{"formula": "monoclinic Ta2Ga2Al", "sg": "C2/c", "xc": "DFT-r2SCAN", "formation energy relative to the convex hull [meV/atom]": 80, "cohesive energy per atom [eV atom⁻¹]": 5.29, "total density of states (TDOS) at E_F [per eV per atom]": 0.41, "bare electronic specific heat coefficient γ [mJ/(mol K²)]": 4.80, "calculated density [g/cm3]": 11.13, "DFT+SOC formation energy [eV atom⁻¹]": -0.257}
{"formula": "tetragonal Ca2MnPd3Ge4", "sg": "P-4m2", "xc": "DFT-r2SCAN", "formation energy relative to the convex hull [meV/atom]": 53, "cohesive energy per atom [eV atom⁻¹]": 4.15, "total density of states (TDOS) at E_F [per eV per atom]": 0.43, "bare electronic specific heat coefficient γ [mJ/(mol K²)]": 10.1, "calculated density [g/cm3]": 6.56}
{"formula": "hexagonal Fe5Ge2", "sg": "P6_3cm", "xc": "DFT-r2SCAN", "formation energy relative to the convex hull [meV/atom]": 76, "cohesive energy per atom [eV atom⁻¹]": 4.44, "total density of states (TDOS) at E_F [per eV per atom]": 0.51, "bare electronic specific heat coefficient γ [mJ/(mol K²)]": 8.47, "calculated density [g/cm3]": 7.94}
{"formula": "orthorhombic AgBi2IrO8", "sg": "Cmmm", "xc": "DFT-r2SCAN", "formation energy relative to the convex hull [meV/atom]": 66, "cohesive energy per atom [eV atom⁻¹]": 3.87, "total density of states (TDOS) at E_F [per eV per atom]": 0.14, "bare electronic specific heat coefficient γ [mJ/(mol K²)]": 4.0, "calculated density [g/cm3]": 8.82, "DFT+SOC formation energy [eV atom⁻¹]": -0.690}
{"formula": "tetragonal CaMg3Rh4", "sg": "P4/mmm", "xc": "DFT-r2SCAN", "formation energy relative to the convex hull [meV/atom]": 82, "cohesive energy per atom [eV atom⁻¹]": 4.00, "total density of states (TDOS) at E_F [per eV per atom]": 0.49, "bare electronic specific heat coefficient γ [mJ/(mol K²)]": 9.20, "calculated density [g/cm3]": 6.85}
{"formula": "tetragonal ZrNiBN", "sg": "P4/nmm", "xc": "DFT-r2SCAN", "formation energy relative to the convex hull [meV/atom]": 47, "cohesive energy per atom [eV atom⁻¹]": 6.46, "total density of states (TDOS) at E_F [per eV per atom]": 0.35, "bare electronic specific heat coefficient γ [mJ/(mol K²)]": 3.28, "calculated density [g/cm3]": 7.14}
{"formula": "monoclinic K5Bi2F12", "sg": "C2/m", "xc": "DFT-r2SCAN", "formation energy relative to the convex hull [meV/atom]": 74, "cohesive energy per atom [eV atom⁻¹]": 3.73, "total density of states (TDOS) at E_F [per eV per atom]": 0.21, "bare electronic specific heat coefficient γ [mJ/(mol K²)]": 9.5, "calculated density [g/cm3]": 4.09, "DFT+SOC formation energy [eV atom⁻¹]": -2.644}
{"formula": "orthorhombic WCrAl", "sg": "Pnma", "xc": "DFT-r2SCAN", "formation energy relative to the convex hull [meV/atom]": 123, "cohesive energy per atom [eV atom⁻¹]": 5.05, "total density of states (TDOS) at E_F [per eV per atom]": 0.09, "bare electronic specific heat coefficient γ [mJ/(mol K²)]": 0.63, "calculated density [g/cm3]": 10.24, "DFT+SOC formation energy [eV atom⁻¹]": -0.021}
{"formula": "orthorhombic V3AuN", "sg": "Imma", "xc": "DFT-r2SCAN", "formation energy relative to the convex hull [meV/atom]": 34, "cohesive energy per atom [eV atom⁻¹]": 5.14, "total density of states (TDOS) at E_F [per eV per atom]": 0.54, "bare electronic specific heat coefficient γ [mJ/(mol K²)]": 6.35, "calculated density [g/cm3]": 9.58, "DFT+SOC formation energy [eV atom⁻¹]": -0.714}
{"formula": "monoclinic La2Cr3Si4", "sg": "P2_1/c", "xc": "DFT-r2SCAN", "formation energy relative to the convex hull [meV/atom]": 209, "cohesive energy per atom [eV atom⁻¹]": 4.46, "total density of states (TDOS) at E_F [per eV per atom]": 0.38, "bare electronic specific heat coefficient γ [mJ/(mol K²)]": 8.10, "calculated density [g/cm3]": 4.97}
{"formula": "triclinic CsTl2(CO3)2", "sg": "P-1", "xc": "DFT-r2SCAN", "formation energy relative to the convex hull [meV/atom]": 50, "cohesive energy per atom [eV atom⁻¹]": 4.73, "total density of states (TDOS) at E_F [per eV per atom]": 0.14, "bare electronic specific heat coefficient γ [mJ/(mol K²)]": 3.7, "calculated density [g/cm3]": 5.54, "DFT+SOC formation energy [eV atom⁻¹]": -1.333}
{"formula": "tetragonal ZrRh4Sn6", "sg": "I-42m", "xc": "DFT-r2SCAN", "formation energy relative to the convex hull [meV/atom]": 93, "cohesive energy per atom [eV atom⁻¹]": 4.73, "total density of states (TDOS) at E_F [per eV per atom]": 0.40, "bare electronic specific heat coefficient γ [mJ/(mol K²)]": 10.3, "calculated density [g/cm3]": 8.85, "DFT+SOC formation energy [eV atom⁻¹]": -0.457}
{"formula": "orthorhombic ZrCu2Ga3", "sg": "Cmmm", "xc": "DFT-r2SCAN", "formation energy relative to the convex hull [meV/atom]": 99, "cohesive energy per atom [eV atom⁻¹]": 3.96, "total density of states (TDOS) at E_F [per eV per atom]": 0.32, "bare electronic specific heat coefficient γ [mJ/(mol K²)]": 4.56, "calculated density [g/cm3]": 7.78}
{"formula": "monoclinic Ba8In2P", "sg": "C2/m", "xc": "DFT-r2SCAN", "formation energy relative to the convex hull [meV/atom]": 53, "cohesive energy per atom [eV atom⁻¹]": 2.71, "total density of states (TDOS) at E_F [per eV per atom]": 0.31, "bare electronic specific heat coefficient γ [mJ/(mol K²)]": 8.0, "calculated density [g/cm3]": 3.82}
{"formula": "tetragonal Mn4Ir2GaSi", "sg": "P-4m2", "xc": "DFT-r2SCAN", "formation energy relative to the convex hull [meV/atom]": 4, "cohesive energy per atom [eV atom⁻¹]": 4.82, "total density of states (TDOS) at E_F [per eV per atom]": 0.21, "bare electronic specific heat coefficient γ [mJ/(mol K²)]": 3.92, "calculated density [g/cm3]": 10.86, "DFT+SOC formation energy [eV atom⁻¹]": -0.482}
{"formula": "orthorhombic Ba2CaRh", "sg": "Immm", "xc": "r2SCAN+rVV10", "formation energy relative to the convex hull [meV/atom]": 24, "cohesive energy per atom [eV atom⁻¹]": 3.33, "total density of states (TDOS) at E_F [per eV per atom]": 0.67, "bare electronic specific heat coefficient γ [mJ/(mol K²)]": 6.28, "calculated density [g/cm3]": 4.16}
{"formula": "monoclinic ScTaPt4", "sg": "C2/m", "xc": "DFT-r2SCAN", "formation energy relative to the convex hull [meV/atom]": 104, "cohesive energy per atom [eV atom⁻¹]": 6.70, "total density of states (TDOS) at E_F [per eV per atom]": 0.54, "bare electronic specific heat coefficient γ [mJ/(mol K²)]": 7.68, "calculated density [g/cm3]": 17.23, "DFT+SOC formation energy [eV atom⁻¹]": -0.889}
{"formula": "monoclinic La3CoAg", "sg": "C2/m", "xc": "DFT-r2SCAN", "formation energy relative to the convex hull [meV/atom]": 67, "cohesive energy per atom [eV atom⁻¹]": 3.95, "total density of states (TDOS) at E_F [per eV per atom]": 0.72, "bare electronic specific heat coefficient γ [mJ/(mol K²)]": 8.50, "calculated density [g/cm3]": 6.89}
{"formula": "rhombohedral MnSc3S6", "sg": "R3", "xc": "DFT-r2SCAN", "formation energy relative to the convex hull [meV/atom]": 94, "cohesive energy per atom [eV atom⁻¹]": 5.09, "total density of states (TDOS) at E_F [per eV per atom]": 0.41, "bare electronic specific heat coefficient γ [mJ/(mol K²)]": 9.6, "calculated density [g/cm3]": 3.12}
{"formula": "tetragonal Ca2Pd3ZnAl4", "sg": "P-4m2", "xc": "DFT-r2SCAN", "formation energy relative to the convex hull [meV/atom]": 75, "cohesive energy per atom [eV atom⁻¹]": 3.90, "total density of states (TDOS) at E_F [per eV per atom]": 0.48, "bare electronic specific heat coefficient γ [mJ/(mol K²)]": 11.3, "calculated density [g/cm3]": 5.00}
{"formula": "tetragonal Li4EuN2", "sg": "I4_1/amd", "xc": "DFT-r2SCAN", "formation energy relative to the convex hull [meV/atom]": 3, "cohesive energy per atom [eV atom⁻¹]": 3.17, "total density of states (TDOS) at E_F [per eV per atom]": 0.11, "bare electronic specific heat coefficient γ [mJ/(mol K²)]": 1.82, "calculated density [g/cm3]": 3.72}
{"formula": "orthorhombic Sr5Si6", "sg": "Cmmm", "xc": "DFT-r2SCAN", "formation energy relative to the convex hull [meV/atom]": 10, "cohesive energy per atom [eV atom⁻¹]": 3.87, "total density of states (TDOS) at E_F [per eV per atom]": 0.49, "bare electronic specific heat coefficient γ [mJ/(mol K²)]": 12.5, "calculated density [g/cm3]": 3.48}
{"formula": "Hf2ZrPd4As4", "sg": "Pm", "xc": "DFT-r2SCAN", "formation energy relative to the convex hull [meV/atom]": 1, "cohesive energy per atom [eV atom⁻¹]": 5.08, "total density of states (TDOS) at E_F [per eV per atom]": 0.09, "bare electronic specific heat coefficient γ [mJ/(mol K²)]": 2.3, "calculated density [g/cm3]": 9.83, "DFT+SOC formation energy [eV atom⁻¹]": -0.871}
{"formula": "monoclinic Mg2V4O9", "sg": "C2/c", "xc": "r2SCAN+U", "formation energy relative to the convex hull [meV/atom]": 43, "total density of states (TDOS) at E_F [per eV per atom]": 0.14, "bare electronic specific heat coefficient γ [mJ/(mol K²)]": 4.8, "calculated density [g/cm3]": 4.42}
{"formula": "tetragonal La2Pd3InGe4", "sg": "P-4m2", "xc": "DFT-r2SCAN", "formation energy relative to the convex hull [meV/atom]": 20, "cohesive energy per atom [eV atom⁻¹]": 4.62, "total density of states (TDOS) at E_F [per eV per atom]": 0.34, "bare electronic specific heat coefficient γ [mJ/(mol K²)]": 8.1, "calculated density [g/cm3]": 8.18}
{"formula": "Pd2CuGa", "sg": "I4/mmm", "xc": "DFT-r2SCAN", "formation energy relative to the convex hull [meV/atom]": 0.0, "cohesive energy per atom [eV atom⁻¹]": 4.23, "total density of states (TDOS) at E_F [per eV per atom]": 0.23, "bare electronic specific heat coefficient γ [mJ/(mol K²)]": 2.20, "calculated density [g/cm3]": 10.49}
{"formula": "tetragonal ScMnPd14", "sg": "P4/mmm", "xc": "DFT-r2SCAN", "formation energy relative to the convex hull [meV/atom]": 15, "cohesive energy per atom [eV atom⁻¹]": 4.36, "total density of states (TDOS) at E_F [per eV per atom]": 1.01, "bare electronic specific heat coefficient γ [mJ/(mol K²)]": 37.9, "calculated density [g/cm3]": 10.92}
{"formula": "MnPt9Al2", "sg": "P4/mmm", "xc": "DFT-r2SCAN", "formation energy relative to the convex hull [meV/atom]": 18, "cohesive energy per atom [eV atom⁻¹]": 5.77, "total density of states (TDOS) at E_F [per eV per atom]": 0.77, "bare electronic specific heat coefficient γ [mJ/(mol K²)]": 21.7, "calculated density [g/cm3]": 17.43, "DFT+SOC formation energy [eV atom⁻¹]": -0.619}
{"formula": "hexagonal AgS", "sg": "P6_3/mmc", "xc": "DFT-r2SCAN", "formation energy relative to the convex hull [meV/atom]": 40, "cohesive energy per atom [eV atom⁻¹]": 2.97, "total density of states (TDOS) at E_F [per eV per atom]": 0.31, "bare electronic specific heat coefficient γ [mJ/(mol K²)]": 1.44, "calculated density [g/cm3]": 5.25}
{"formula": "Mn13Fe2", "sg": "P-1", "xc": "DFT-r2SCAN", "formation energy relative to the convex hull [meV/atom]": 40, "cohesive energy per atom [eV atom⁻¹]": 3.38, "total density of states (TDOS) at E_F [per eV per atom]": 0.56, "bare electronic specific heat coefficient γ [mJ/(mol K²)]": 19.8, "calculated density [g/cm3]": 6.48}
{"formula": "orthorhombic ZrPd5Au2", "sg": "Pbam", "xc": "DFT-r2SCAN", "formation energy relative to the convex hull [meV/atom]": 21, "cohesive energy per atom [eV atom⁻¹]": 4.61, "total density of states (TDOS) at E_F [per eV per atom]": 0.29, "bare electronic specific heat coefficient γ [mJ/(mol K²)]": 5.52, "calculated density [g/cm3]": 13.09, "DFT+SOC formation energy [eV atom⁻¹]": -0.491}
{"formula": "triclinic PtCu4Ag", "sg": "P-1", "xc": "DFT-r2SCAN", "formation energy relative to the convex hull [meV/atom]": 87, "cohesive energy per atom [eV atom⁻¹]": 4.04, "total density of states (TDOS) at E_F [per eV per atom]": 0.34, "bare electronic specific heat coefficient γ [mJ/(mol K²)]": 4.80, "calculated density [g/cm3]": 11.7, "DFT+SOC formation energy [eV atom⁻¹]": -0.014}